Calculated properties

According to DFT-r2SCAN, LuOI [No. 129] has an average electron effective mass of 2.00 m₀.
According to DFT-r2SCAN, K₂PtBr₄ [No. 123] (ε_biax = +2% in the (001) plane) has an average electron effective mass of 0.78 m₀.
According to PBEsol+D3(BJ), ordered Sn₀.₅Ge₀.₅C [No. 186] (remark: doubtful) has an average electron effective mass of 0.18 m₀.
At the GFN1-xTB (tight binding) level, anatase TiO₂ ((001) in-plane biaxial strain of +2%, no out-of-plane cell relaxation) (remark: doubtful) shows an average electron effective mass of 1.16 m₀. In the lab, unstrained TiO2 (anatase, I41/amd) shows an electron mass of 1 m_e (approximate).
According to r²SCAN+U+rVV10, CrBO3 [R-3c] has an average electron effective mass of 2.31 m₀.
According to TPSS, ordered ZrBr₃.₅Cl₀.₅ [No. 1] (remark: doubtful) has an average electron effective mass of 2.90 m₀.
At the GLLB-SC level, BeCdSSe [No. 156] shows an average electron effective mass of 0.20 m₀.
According to DFT-r2SCAN, K₂Zr(BO₃)₂ [No. 166] has an average electron effective mass of 1.17 m₀.
At the rSCAN level, zinc blende BeSe (ε_biax = -1.5% in the (001) plane) shows an average electron effective mass of 0.35 m₀.
According to DFT-r2SCAN, NaScSe₂ [No. 166] has an average electron effective mass of 0.64 m₀.
At the PBE+D3 level, Ga₂S₃ [No. 167] shows an average electron effective mass of 0.08 m₀.
At the PBE+D3(BJ) level, T2-MgAl2C2 [P-3m1] (+1.6% biaxial strain in the (11-20) plane, other dimensions held) shows an average electron effective mass of 0.36 m₀.